First-principles data

- cubic Ni3MgC (Pm-3m): MS2 magnetic moment per atom 0.08 μB/atom